{"compound": "hexagonal Ti3Al", "space_group": "No. 194", "method": "r²SCAN", "phonon energy at which the cumulative resistivity at 77 K reaches 50% of its total [meV]": 21}
{"compound": "L12 ScAl3", "space_group": "No. 221", "method": "r²SCAN", "phonon energy at which the cumulative resistivity at 77 K reaches 50% of its total [meV]": 26}
{"compound": "monoclinic ordered TiGe0.25Si0.75", "space_group": "No. 11", "method": "r²SCAN", "phonon energy at which the cumulative resistivity at 77 K reaches 50% of its total [meV]": 22}
{"compound": "tetragonal ErOs2Si2", "space_group": "No. 139", "method": "r²SCAN", "phonon energy at which the cumulative resistivity at 77 K reaches 50% of its total [meV]": 12}
{"compound": "rhombohedral Nb6Zn7", "space_group": "No. 166", "method": "r²SCAN", "phonon energy at which the cumulative resistivity at 77 K reaches 50% of its total [meV]": 18}
{"compound": "orthorhombic BaSr2Al2Sn2", "space_group": "No. 71", "method": "r²SCAN", "phonon energy at which the cumulative resistivity at 77 K reaches 50% of its total [meV]": 13}
{"compound": "Ni2HfGa", "space_group": "Fm-3m", "method": "PBEsol + SOC", "phonon energy at which the cumulative resistivity at 77 K reaches 50% of its total [meV]": 6.5}